First-principles data

Crystal  Symmetry  Case  Method  Remark  Result
Li2MnVSe4  P2/m  -  DFT-r2SCAN  -  magnetization M 0.75 μB/atom
Pb3O4  P42/mbc  self-trapped hole  DFT-r2SCAN  no self-trapped carrier was found  stabilisation energy of the self-trapped state 0.00 eV
Ni5In2Sn  I4/mmm  -  RPA@r2SCAN  -  formation enthalpy -0.07 eV per atom
TeSe2  P21  holes  HSE06 with spin–orbit coupling  -  absolute Seebeck coefficient S(T = 600 K) at doping level N = 1e+18 cm⁻³ 577 uV/K; absolute Seebeck coefficient S(T = 600 K) at doping level N = 1e+19 cm⁻³ 381 uV/K; absolute Seebeck coefficient S(T = 600 K) at doping level N = 1e+20 cm⁻³ 201 uV/K; absolute Seebeck coefficient S(T = 600 K) at doping level N = 1e+21 cm⁻³ 60 uV/K
Fm-3m SrF2(110) on Fd-3m CoAl2O4(110)  -  -  r2SCAN+rVV10  -  W_sep 1.08 J m-2; shortest interfacial contact distance 1.88 Å; interface dipole (ID) -1.92 eV
TiCu3Zn  Cmcm  -  DFT-r2SCAN  -  Im ε_inter at ħω = 0.5 eV 43; Im ε_inter at ħω = 0.75 eV 41; Im ε_inter at ħω = 1 eV 40; Im ε_inter at ħω = 1.25 eV 31; Im ε_inter at ħω = 1.5 eV 22; Im ε_inter at ħω = 2 eV 17
Mn2VTe5  C2/m  -  r2SCAN+rVV10  -  volumetric mass density 6.29 g/cm^3; signed distance to the hull of all other phases (positive above) 68 meV/atom; cohesive energy of the solid 3.48 eV per atom; DOS at the Fermi level 0.46 per eV per atom
trigonal MgCl2(0001)/orthorhombic PbBr2(100) heterostructure, coincidence cell 2  -  -  r2SCAN+rVV10 with HSE06 band edges  -  VBO (MgCl2 − PbBr2) -1.02 eV; CBO (MgCl2 − PbBr2) 2.47 eV